Simulation summary

At the r2SCAN level, VCr2Ga [Ama2] (at T = 600 K) shows a third-order anharmonic force in classically sampled thermal configurations as a percent of the harmonic force of 19, a four-phonon scattering as a percentage of all scattering of heat-carrying phonons of 14 and a 100 × κC/(κP + κC) of 3. At the r2SCAN+rVV10 level, C6H15CdN9O3 [Cc] shows an electron density-of-states effective mass of 8.5 m_e, an effective density of states in the conduction band at 300 K of 6.2e+20 cm⁻³, a CB1–CB2 separation of 0.00 eV, a hole effective mass mh* of 43 m_e, a mdh* of 14 m_e and an effective density of states for holes at T = 300 K of 1.3e+21 cm⁻³. According to r2SCAN, YPtZn3 [Cmcm] has a volume-specific absorption cross-section σ_abs/V of a small sphere in H₂O (400–700 nm) of 27 μm²/μm³ and a volume-specific absorption cross-section σ_abs/V of a small sphere in H₂O (700–1350 nm) of 3.5 μm²/μm³. At the SevenNet-0 (machine-learned potential) level, Hf5Se4 [I4/m] (remark: without LO-TO splitting) shows a maximum zone-center phonon frequency (no LO-TO splitting) of 180 1/cm. According to r2SCAN, LiHfO(PO4) [C2/c] has a volume per atom of 12.4 Å3/atom. At the HSE06 with spin–orbit coupling level, Ag2SnSe2S [Cmc21] shows an intrinsic electrical conductivity in the a direction divided by the relaxation time at 600 K of 0.0020 ×10¹⁸ per Ω m s, an intrinsic electrical conductivity in the a direction divided by the relaxation time at 900 K of 0.046 ×10¹⁸ per Ω m s, a conductivity-to-relaxation-time ratio (undoped, b direction, 600 K) of 0.0024 ×10¹⁸ per Ω m s, a conductivity-to-relaxation-time ratio (undoped, b direction, 900 K) of 0.056 ×10¹⁸ per Ω m s, an undoped conductivity σ along lattice vector c divided by scattering time τ at 600 K of 0.0032 ×10¹⁸ per Ω m s and an undoped conductivity σ along lattice vector c divided by scattering time τ at 900 K of 0.075 ×10¹⁸ per Ω m s. According to r2SCAN, GaGeAs2 [Cm] has a volume per atom of 25.6 Å3/atom. According to r2SCAN with HSE06 band edges, a nitrogen vacancy defect (Vac(N)) in Al11O15N [P1] (remark: further charges may be stable) has a zero-phonon line (ZPL) for electron capture at q = +2 of 4.24 eV, a reorganisation energy λ for electron capture by a centre of charge +2 of 1.45 eV, a mean phonon energy of the q → q − 1 electron-capture transition with q = +2 of 72 meV, a lower-bound Huang-Rhys factor for capture of an electron by the defect with charge +2 of 20.2, a classical nonradiative multiphonon (NMP) barrier for electron capture in charge state +2 of 1.34 eV and an emission maximum assuming radiative electron capture by a center of charge +2 of 2.79 eV. At the r2SCAN+rVV10 level, PbLaO2(NO3) [Cm] shows a lead 6s occupation number per atom of 1.8, a mean energy of the filled lead 6s states measured from the valence band edge of -5.22 eV, a lead 6p occupation number per atom of 1.0, a mean energy of the filled lead 6p states measured from the valence band edge of -2.07 eV, a lanthanum 5d occupation number per atom of 1.1 and a mean energy of the filled lanthanum 5d states measured from the valence band edge of -2.58 eV. At the r2SCAN level, LaIr4In [F-43m] shows an imaginary dielectric function ε2 (interband only) at 3 eV of 15 and an imaginary dielectric function ε2 (interband only) at 5 eV of 10. At the HSE06 level, ordered Zr0.5Ti0.5C [P-3m1] shows a computed band-gap energy of 0.00 eV. According to r2SCAN+U+rVV10, NiCoCl4 [P2/m] has a Bader volume averaged over Ni sites of 10.0 Å³, a Bader volume averaged over Co sites of 10.3 Å³ and a Bader volume averaged over Cl sites of 25.6 Å³.